First-principles data

Y₃IrO₆ (R3̄, No. 148), Ir_Y defect by r2SCAN with HSE06 band edges => E_ZPL (hole capture, initial charge -2) 1.95 eV, lattice relaxation energy for hole capture by the -2 charge state 0.56 eV, mean phonon energy E_ph for capture of a hole by the -2 charge state 46 meV, Huang–Rhys factor (lower bound) for hole capture in the -2 charge state 12.1, classical NMP hole-capture barrier (initial charge state -2) 0.86 eV, luminescence peak if a centre of charge -2 captures a hole radiatively 1.39 eV